Simulation summary

Within r²SCAN, hexagonal SrAlGe (space group P-6m2) is found to have a volume of the unit cell of 76.41 Å³ and a number of formula units Z of 1. orthorhombic SnPtSe4 (space group Imma) was studied in r²SCAN, where its unit cell volume (24 atoms) equals 613.7 Å³. tetragonal MgZnGe2P4 (space group I-4) was studied in PET-OMat-S (machine-learned potential), where its unit cell volume equals 344.5 Å³ and its number of atoms in the cell equals 16. Within r²SCAN, rhombohedral Mo6Fe7 (space group R-3m) is found to have a volume of the conventional unit cell (hexagonal axes) of 518.3 Å³ and a number of formula units Z of 3. Within LAK, monoclinic In3GaAl2As5P (space group Cm) is found to have a conventional cell volume (Z = 2) of 626.3 Å³ and a volume per atom of 26.10 Å³. hexagonal HfFeSi (space group P-62m) was studied in r²SCAN, where its cell volume V equals 133.1 Å³, its number of formula units Z equals 3 and its volume per atom equals 14.79 Å³. Within r²SCAN+rVV10, laurionite-type Sr(OH)I is found to have a volume of the unit cell of 347.0 Å³ and a number of atoms in the cell of 16. defect chalcopyrite CdGa2Te4 was studied in MACE-MPA-0 (machine-learned potential), where its unit cell volume equals 473.6 Å³, its number of formula units Z equals 2 and its volume per atom equals 33.83 Å³. orthorhombic YB (space group Cmcm) was studied in rMS-RPBEl, where its unit-cell volume equals 148.8 Å³, its number of formula units Z equals 4 and its volume per atom equals 18.60 Å³. monoclinic PdHfSe2 (space group P21/c) was studied in r²SCAN+rVV10, where its cell volume equals 370.9 Å³ and its number of formula units Z equals 4. Within r²SCAN, tetragonal Zr2AlSb3 (space group P-4m2) is found to have a conventional cell volume of 136.3 Å³, a number of atoms in the cell of 6 and a volume per atom of 22.72 Å³. rhombohedral GaAlP2 (space group R3m) was studied in r²SCAN, where its volume of the conventional unit cell (hexagonal axes) equals 247.0 Å³, its number of atoms in the cell equals 12 and its volume per atom equals 20.58 Å³. orthorhombic TiVRhPt (space group Pmmm) was studied in r²SCAN, where its unit cell volume equals 57.29 Å³ and its number of atoms in the cell equals 4. Within r²SCAN, TaWCo9Cu (space group R3m) is found to have a volume of the unit cell (hexagonal axes, Z = 3) of 414.2 Å³. tetragonal Fe2As (space group P4/nmm) was studied in MACE-MPA-0 (machine-learned potential), where its cell volume (6 atoms) equals 77.87 Å³. rhombohedral CuGeNS (space group R3m) was studied in SCAN, where its cell volume (hexagonal axes) equals 241.0 Å³ and its number of formula units Z equals 3. Within GGA-PBE, rhombohedral CdZnO2 (space group R3m) is found to have a unit cell volume (hexagonal axes, 12 atoms) of 173.3 Å³ and a volume per atom of 14.44 Å³. Within SCAN+rVV10, hexagonal MoTe2 (space group P63mc) is found to have a unit cell volume of 149.3 Å³, a number of atoms in the cell of 6 and a volume per atom of 24.88 Å³. Within r²SCAN+rVV10, K3NbTeS3 (space group Pnma) is found to have a unit cell volume of 1004 Å³, a number of formula units Z of 4 and a volume per atom of 31.37 Å³. Within GGA-PBEsol, triclinic RbCdIrBr5Cl (space group P1) is found to have a cell volume V (9 atoms) of 297.5 Å³. In6NP2As3 (space group P3m1) was studied in optPBE-vdW, where its unit cell volume (12 atoms) equals 318.2 Å³ and its volume per atom equals 26.52 Å³. tetragonal TaWSi4 (space group P4/mmm) was studied in MACE-MPA-0 (machine-learned potential), where its cell volume V equals 83.55 Å³ and its number of atoms in the cell equals 6. Within HSE, rhombohedral Ga2Al2BAs5 (space group R3m) is found to have a unit cell volume (hexagonal axes) of 630.8 Å³ and a number of atoms in the cell of 30. KAlSi4Te10 (space group I-4) was studied in r²SCAN, where its cell volume equals 1436 Å³, its number of atoms in the cell equals 32 and its volume per atom equals 44.86 Å³.